With DFT (r2SCAN), we obtain for K2MgSiS4 (space group I-42m) a volume of the conventional unit cell of 375.7 Å³, a number of formula units Z of 2 and a volume per atom of 23.48 Å³.
With PET-OMat-S (machine-learned potential), we obtain for ZrNb2 (space group I4/mmm) a volume of the conventional unit cell (6 atoms) of 119.3 Å³.
Calculations on Ge3Si (space group C2/m) with DFT (PBEsol) yield a volume of the conventional unit cell of 354.3 Å³ and a number of formula units Z of 4.
Calculations on SmNi2P2 (space group Fmmm) with PET-OMat-S (machine-learned potential) yield a volume of the conventional unit cell of 291.0 Å³ and a number of atoms in the cell of 20.